formula & symmetry & system & method & result & experiment \\
\hline
Sr₂Pt₂Cd & #71 & (112) surface & r2SCAN+rVV10 & surface energy 0.87 J/m² & - \\
CaLaPd₅Ge₂ & #123 & - & r²SCAN & states at the Fermi level per eV per atom of its element (Ca 3d) 0.37; states at the Fermi level per eV per atom of its element (La 5d) 0.28; states at the Fermi level per eV per atom of its element (La 4f) 0.041; states at the Fermi level per eV per atom of its element (Pd 4d) 0.20; states at the Fermi level per eV per atom of its element (Ge 4s) 0.031; states at the Fermi level per eV per atom of its element (Ge 4p) 0.57 & - \\
RbC8 & Fddd & - & LDA & longitudinal speed of sound 9.01 km/s; transverse speed of sound 5.35 km/s; Debye temperature 384 K & Debye temperature 361.9 K (calorimetric, low-temperature calorimetry) \\
CaMgPH & #166 & (112̄0)-plane biaxial strain: +2% & PBEsol & lowest optical phonon at the zone centre (negative if imaginary) 116.5 cm⁻¹ & - \\
C19H13N5O2 & Cc & - & r2SCAN+rVV10 & electrons per atom (filled shells, N 2p) 3.5; band centre from the valence band top (filled shells, N 2p) -3.85 eV & - \\
CaV2O6 & C2/m & at 300 K & r²SCAN & frequency below which heat is carried (50%) 112 cm-1; frequency below which heat is carried (90%) 515 cm-1 & - \\
PtV₂S₂Se₄ & #12 & - & PBEsol+DMFT & largest lasting moment of a d shell in the paramagnet 0.036 μB; largest instantaneous moment of a d shell 1.792 μB; mass enhancement of the quasiparticles 1.095 & - \\
W(110) on BaF2(111) (fluorite structure) & - & - & r2SCAN+rVV10 & spacing 2.23 Å & - \\
Cr₂Mn₃Al & #123 & (001)-plane biaxial strain: +1.5% & revTPSS & volume 11.3 Å³ per atom & - \\
ZrIrPdGa & #119 & - & r²SCAN & field gradient Vzz (Zr) -2.09 ×10²¹ V/m²; field gradient's asymmetry (Zr) 0.00; quadrupole coupling size (Zr) 8.89 MHz; highest NQR line (Zr) 2.67 MHz; field gradient's asymmetry (Pd) 0.00 & - \\
MnFe₄Co₄Ni & #99 & - & PBEsol+DMFT & calculated band gap 0.00 eV & - \\
Ag₂CuSn & #156 & - & r²SCAN & formation energy 0.21 eV per atom & - \\
NdIr₅ & #191 & - & r²SCAN & interband ε2 (3 eV) 14; interband ε2 (5 eV) 8.5 & - \\
La4SiTe2Se & P2/m & - & r2SCAN+rVV10 & elastic constant (C11) 104 GPa; elastic constant (C12) 32.0 GPa; elastic constant (C13) 48.5 GPa; elastic constant (C22) 107 GPa; elastic constant (C23) 49.3 GPa; elastic constant (C33) 92.4 GPa & - \\
(NH4)2Mg3(HPO4)4·8H2O & P-1 & - & r2SCAN+rVV10 & elastic constant (C11) 100 GPa; elastic constant (C12) 30.5 GPa; elastic constant (C13) 33.0 GPa; elastic constant (C22) 82.9 GPa; elastic constant (C23) 34.7 GPa; elastic constant (C33) 91.5 GPa & - \\
Tl2PbNiO6 & C2 & - & HSE06 & sizes of the largest moments within atomic spheres (Ni) 1.69 μB & - \\